First-principles data

Crystal; Symmetry; System; Theory; Remark; Result
amorphous Al58Hf30La12 oxide; -; -; r²SCAN with HSE06's shift; a learned potential made the glass; "calculated Tauc gap energy E_T 5.826 eV; index of refraction at 633 nm 1.876"
SrZr4(AsO4)6; R-3, No. 148; strontium vacancy defect (Vac_{Sr}); hybrid DFT (HSE06); -; "(+2/+1) double donor level above the valence band 0.27 eV; (+2/+1) double donor level below the conduction band 6.13 eV"
UNi4Zn; F-43m, No. 216; gallium on the zinc site (Ga_{Zn}), 1 in 4; DFT (PBEsol); -; density of states within about 0.4 eV of the Fermi energy 1.470 states/eV per atom
wurtzite ZnO; P63mc; Cl on O's site next to N on O's site; hybrid DFT (HSE06); -; "total magnetisation (charge state +1) 1 Bohr magnetons; total magnetisation (charge state 0) 0 Bohr magnetons"
ZnRh5S8; F-43m; -; DFT (r2SCAN); -; "distance to the convex hull 62 meV per atom; cohesion energy 4.35 eV/atom; mass density 5.69 g/cc"
VFeCu; Cmcm; -; DFT (r2SCAN); -; "spectral reflectance R(λ) at 450 nm 51 %; spectral reflectance R(λ) at 550 nm 51 %; spectral reflectance R(λ) at 633 nm 53 %; spectral reflectance R(λ) at 650 nm 54 %"
Ag5Sn; R32, No. 155; -; DFT (PBEsol); -; atomic volume 18 A^3/atom
MoTe2; P2_1/m, No. 11; at 600 K; r²SCAN+rVV10; "metallic, and in good metals electrons carry most of the heat; the lattice part leaves out scattering by electrons, so may be too high"; "κ_L,a 6.2 W m⁻¹ K⁻¹; κ_ph ∥ b 4.6 W m⁻¹ K⁻¹; κ_L along c 0.47 W m⁻¹ K⁻¹"
HoTlSe2; R-3m, No. 166; (11-20) surface plane, 4.1 Å film; DFT (PBEsol); -; surface ionization energy 5.3 eV
Ru8Ag; I4/mmm, No. 139; -; DFT (PBEsol); -; "density of states within about 0.2 eV of the Fermi energy 1.449 states/eV per atom; spin polarization around the Fermi energy -4.87 %; max. atomic spin moment m_s 0.457 Bohr magnetons"
2H-CuScO2; P6_3/mmc, No. 194; carbon on the oxygen site (C_{O}); hybrid DFT (HSE06); -; "(+1/0) donor level above the valence band 0.30 eV; (+1/0) donor level below the conduction band 3.36 eV; (0/-1) acceptor level above the valence band 1.77 eV; (0/-1) acceptor level below the conduction band 1.90 eV; (-1/-2) double acceptor level above the valence band 2.39 eV; (-1/-2) double acceptor level below the conduction band 1.28 eV"
Cs4SnGe3Cl12; Im-3m, No. 229; -; r²SCAN+rVV10; -; atomic volume 30 A^3/atom
Na3CePu2Se6; C2/m; -; r²SCAN+rVV10; -; "electron effective mass m_e* at 5° from a 14 m_0; effective mass of electrons along the crystallographic b axis 30 m_0"
Ca2LaSnN; P4/mmm, No. 123; -; hybrid DFT (HSE06); -; atomic volume 24 A^3/atom
Ba4IrBr4; C2/m; -; r²SCAN+rVV10; -; "bare conduction-electron plasma energy E_p 1.54 eV; smallest principal Drude plasma energy ħω_p 0.43 eV; lowest plasmon energy 1.09 eV; interband absorption onset energy 1.58 eV; width of the transparent window on the high-energy side of the plasmon 0.49 eV; solar absorptance of an opaque sample 78 %"
CrTeCl; P3m1, No. 156; -; hybrid DFT (HSE06); -; calculated E_gap 0.8 eV
C7H5KOS; C2/c; -; r²SCAN+rVV10 shifted to the HSE06 gap; -; "refractive index n (λ → ∞) 1.83; optical permittivity ε_opt 3.35; index of refraction at 589 nm 1.89; birefringence Δn at long wavelengths 0.243; birefringence at 589 nm 0.284; Abbe number V_d 17"
Ba2AgIn3Ga4; P-4m2, No. 115; -; DFT (r2SCAN); -; "bare conduction-electron plasma energy E_p 4.16 eV; smallest principal Drude plasma energy ħω_p 3.03 eV; lowest plasmon energy 11.06 eV; plasmonic quality factor −ε_1/ε_2 at 633 nm 0.03; solar absorptance of an opaque sample 39 %; luminous transmittance T_lum for a 10 nm thin film 21 %"
Tl4GeSb2Te; I-42m; -; PET-MAD-S 1.6 (machine-learned potential); -; E_f 0.1 eV/atom
SrNiPdP2; I-4m2, No. 119; -; DFT (r2SCAN); -; "average QTAIM atomic volume of Sr 16.2 Å^3; average QTAIM atomic volume of Ni 13.0 Å^3; average QTAIM atomic volume of Pd 17.2 Å^3; average QTAIM atomic volume of P 18.1 Å^3"
LaMg11Ag; C2/m; -; DFT (r2SCAN); -; "position of the reflectivity dip 510 nm; reflectivity at the dip 71 %"
Sc6Rh2Ga; Immm, No. 71; -; DFT (r2SCAN); -; "real part ε_1 of the complex permittivity for 633 nm light -2.3; imaginary part of the relative permittivity at 633 nm 19"
Ce6Fe2Ga; C2/m, No. 12; (31-1) surface plane; DFT (r2SCAN); -; surface energy 1.0 J/m2
ScPtZn4; P6/mmm, No. 191; -; DFT (r2SCAN); -; "volume-normalised absorption cross-section of a small spherical particle in water over 400–700 nm 21 μm²/μm³; volume-normalised absorption cross-section of a small spherical particle in water over 700–1350 nm 4.7 μm²/μm³"